1. WRh4Zn3 (space group #123): r2SCAN hull distance 14 meV/atom, crystal binding energy relative to isolated atoms 4.68 eV atom⁻¹, DOS(E_F) 0.28 per eV per atom, γ_bare 5.28 mJ/(mol K²), density 11.98 g/cm³, formation energy with SOC -0.410 eV atom⁻¹
2. TiNiRhPt (space group #47): r2SCAN hull distance 0.0 meV/atom, crystal binding energy relative to isolated atoms 5.88 eV atom⁻¹, DOS(E_F) 0.36 per eV per atom, γ_bare 3.40 mJ/(mol K²), density 12.41 g/cm³, formation energy with SOC -0.758 eV atom⁻¹
3. V2Cr2Mn (space group #63): r2SCAN hull distance 24 meV/atom, crystal binding energy relative to isolated atoms 3.98 eV atom⁻¹, DOS(E_F) 0.50 per eV per atom, γ_bare 5.90 mJ/(mol K²), density 6.70 g/cm³
4. LaPdAg4 (space group #216): r2SCAN hull distance 70 meV/atom, crystal binding energy relative to isolated atoms 3.50 eV atom⁻¹, DOS(E_F) 0.68 per eV per atom, γ_bare 9.60 mJ/(mol K²), density 9.45 g/cm³
5. K3Pd2O4 (space group Cmcm): r2SCAN hull distance 0.0 meV/atom, crystal binding energy relative to isolated atoms 3.62 eV atom⁻¹, DOS(E_F) 0.32 per eV per atom, γ_bare 6.84 mJ/(mol K²), density 4.12 g/cm³
6. Gd2In (space group #194): r2SCAN hull distance 0.0 meV/atom, crystal binding energy relative to isolated atoms 3.96 eV atom⁻¹, DOS(E_F) 0.85 per eV per atom, γ_bare 6.00 mJ/(mol K²), density 8.23 g/cm³
7. Ti3RhC (space group Cmcm): r2SCAN hull distance 58 meV/atom, crystal binding energy relative to isolated atoms 6.18 eV atom⁻¹, DOS(E_F) 1.01 per eV per atom, γ_bare 11.90 mJ/(mol K²), density 6.23 g/cm³
8. LaIr4Ge2 (space group #136): r2SCAN hull distance 40 meV/atom, crystal binding energy relative to isolated atoms 6.33 eV atom⁻¹, DOS(E_F) 0.41 per eV per atom, γ_bare 6.79 mJ/(mol K²), density 14.65 g/cm³, formation energy with SOC -0.580 eV atom⁻¹
9. Hf5Si4 (space group #92): r2SCAN hull distance 6 meV/atom, crystal binding energy relative to isolated atoms 6.45 eV atom⁻¹, DOS(E_F) 0.51 per eV per atom, γ_bare 10.89 mJ/(mol K²), density 10.5 g/cm³, formation energy with SOC -0.847 eV atom⁻¹
10. HfZrTa2Ge2 (space group #107): r2SCAN hull distance 5 meV/atom, crystal binding energy relative to isolated atoms 6.63 eV atom⁻¹, DOS(E_F) 0.39 per eV per atom, γ_bare 5.52 mJ/(mol K²), density 11.67 g/cm³, formation energy with SOC -0.674 eV atom⁻¹
11. PdPtCuGa (space group #216): r2SCAN hull distance 24 meV/atom, crystal binding energy relative to isolated atoms 4.63 eV atom⁻¹, DOS(E_F) 0.40 per eV per atom, γ_bare 3.76 mJ/(mol K²), density 13.07 g/cm³, formation energy with SOC -0.480 eV atom⁻¹
12. LaPd2Al9 (space group I41/amd): r2SCAN hull distance 41 meV/atom, crystal binding energy relative to isolated atoms 4.20 eV atom⁻¹, DOS(E_F) 0.37 per eV per atom, γ_bare 10.3 mJ/(mol K²), density 4.79 g/cm³
13. Mo2Ga4Al3 (space group #12): r2SCAN hull distance 87 meV/atom, crystal binding energy relative to isolated atoms 3.88 eV atom⁻¹, DOS(E_F) 0.38 per eV per atom, γ_bare 8.01 mJ/(mol K²), density 6.82 g/cm³
14. Ag6Cu3F14 (space group #1): r2SCAN+U hull distance 47 meV/atom, DOS(E_F) 0.30 per eV per atom, γ_bare 16.3 mJ/(mol K²), density 5.86 g/cm³
15. FePt2Sn4 (space group #166): r2SCAN hull distance 51 meV/atom, crystal binding energy relative to isolated atoms 4.48 eV atom⁻¹, DOS(E_F) 0.41 per eV per atom, γ_bare 6.72 mJ/(mol K²), density 10.42 g/cm³, formation energy with SOC -0.309 eV atom⁻¹
16. Y2Mg6Zr (space group P6/mmm): r2SCAN hull distance 81 meV/atom, crystal binding energy relative to isolated atoms 2.69 eV atom⁻¹, DOS(E_F) 0.73 per eV per atom, γ_bare 15.57 mJ/(mol K²), density 3.08 g/cm³